First-principles data

formula  symmetry  theory  remark  result
CaSc₂O₃  P-3m1  the RPA on formation and cohesion (on r2SCAN's orbitals)  -  RPA formation energy -3.07 eV/atom; cohesive energy in the random-phase approximation 5.87 eV/atom
CdHg4S2Se3  I-4m2  GGA-PBEsol  doubtful: it relaxed to a cell whose proportions differ from the given one's by over 8%  mean atomic volume 27.4 Å3/atom